First-principles data

With r2SCAN meta-GGA, we obtain for ZrPt (Pm-3m) a minimum ħω_p over polarizations of 6.92 eV, a solar absorptance of a flat surface of 33 %, a LSPR quality factor −ε′/ε″ (λ = 633 nm) of 1.25, a power reflection coefficient at 633 nm of 72 %, a T_vis (daylight, 10 nm thick film) of 50 % and a difference in reflectivity between polarization directions at a wavelength of 633 nm of 0 points.
With r²SCAN+rVV10, we obtain for SrPbI (P4/nmm) a minimum ħω_p over polarizations of 0.33 eV, a solar absorptance of a flat surface of 41 %, a LSPR quality factor −ε′/ε″ (λ = 633 nm) of 0.79 and a power reflection coefficient at 633 nm of 67 %.
Calculations on YCCl (P21/c) with r²SCAN+rVV10 yield a minimum ħω_p over polarizations of 0.18 eV, a solar absorptance of a flat surface of 64 %, a LSPR quality factor −ε′/ε″ (λ = 633 nm) of 0.00, a power reflection coefficient at 633 nm of 25 %, a T_vis (daylight, 10 nm thick film) of 76 % and a difference in reflectivity between polarization directions at a wavelength of 633 nm of 20 points.
Calculations on Ti3Ir2B2 (Cmmm) (wavelength: 633, thickness: 10) with r2SCAN meta-GGA yield a minimum ħω_p over polarizations of 2.23 eV, a power reflection coefficient at 633 nm of 55 %, a LSPR quality factor −ε′/ε″ (λ = 633 nm) of 0.00, a lightness L* of 77, a redness (a*) of 3 and a CIE 1976 colour parameter b* of 1.
With DFT (PBEsol), we obtain for niobium monotelluride (Fm-3m) (wavelength: 633, thickness: 10) a minimum ħω_p over polarizations of 4.49 eV, a power reflection coefficient at 633 nm of 75 %, a LSPR quality factor −ε′/ε″ (λ = 633 nm) of 1.26, a lightness L* of 86, a redness (a*) of 1 and a CIE 1976 colour parameter b* of 15.
With r²SCAN+rVV10, we obtain for LiInI (P-1) (wavelength: 570, thickness: 10) a minimum ħω_p over polarizations of 0.07 eV, a width of the transparency window above the lowest plasmon of 0.00 eV, a power reflection coefficient at 570 nm of 50 %, a LSPR quality factor −ε′/ε″ (λ = 570 nm) of 0.13, a lightness L* of 78 and a redness (a*) of -3.
Calculations on KNaBi2 (P4/mmm) with r²SCAN+rVV10 yield a minimum ħω_p over polarizations of 1.97 eV, a solar absorptance of a flat surface of 29 %, a LSPR quality factor −ε′/ε″ (λ = 555 nm) of 7.27, a power reflection coefficient at 555 nm of 71 % and a difference in reflectivity between polarization directions at a wavelength of 555 nm of 75 points.
With r2SCAN meta-GGA, we obtain for LuY3Te4 (Pm-3m) a minimum ħω_p over polarizations of 5.75 eV, a solar absorptance of a flat surface of 41 %, a LSPR quality factor −ε′/ε″ (λ = 633 nm) of 0.90, a power reflection coefficient at 633 nm of 52 % and a T_vis (daylight, 10 nm thick film) of 76 %.
With r2SCAN meta-GGA, we obtain for SrCa3Bi4 (Pm-3m) a minimum ħω_p over polarizations of 3.31 eV, a solar absorptance of a flat surface of 55 %, a LSPR quality factor −ε′/ε″ (λ = 633 nm) of 1.49, a power reflection coefficient at 633 nm of 67 % and a luminous transmittance T_lum at a film thickness of 10 nm of 76 %.
With DFT (PBE), we obtain for PtBeSi (Pnma) (wavelength: 633, thickness: 10) a minimum ħω_p over polarizations of 2.62 eV, a power reflection coefficient at 633 nm of 51 %, a LSPR quality factor −ε′/ε″ (λ = 633 nm) of 0.00, a lightness L* of 76, a redness (a*) of -1 and a CIE 1976 colour parameter b* of 4.
With r2SCAN meta-GGA, we obtain for Y4S5 (I4/m) a minimum ħω_p over polarizations of 3.52 eV, a solar absorptance of a flat surface of 55 % and a T_vis (daylight, 200 nm thick film) of 16 %.
Calculations on RbCu2S2 (Pnnm) with r2SCAN meta-GGA yield a minimum ħω_p over polarizations of 0.31 eV, a solar absorptance of a flat surface of 67 % and a median-to-maximum ratio of the plasma frequencies along the three principal axes of 0.74.